Formula & Symmetry & Theory & Result \\
\hline
MgSiO3 & R3c & GGA-PBEsol & unit cell volume (hexagonal axes) 252.7 Å³; number of atoms in the cell 30 \\
Ge1 O5 Sm2 & C2/c & r²SCAN & unit cell volume (64 atoms) 949.8 Å³ \\
Ni4CuAg2 & Cmcm & r²SCAN & unit cell volume 352.8 Å³; number of atoms in the cell 28 \\
Cd1 Mg1 Te2 & P4̄m2 & AM05 & unit cell volume 137.0 Å³; number of formula units Z 1 \\
Hf2TiNi9 & P4/mmm & r²SCAN & unit cell volume (12 atoms) 146.4 Å³ \\
rock-salt SrSe & Fm-3m & DFT-LDA & unit cell volume (8 atoms) 231.1 Å³ \\
GeMg3O4 & R-3m & r²SCAN & unit cell volume (hexagonal axes, Z = 3) 244.7 Å³ \\
C₆H₄BClF₃NO₂ & C2/c & rVV10 & unit cell volume 1662 Å³; number of formula units Z 8 \\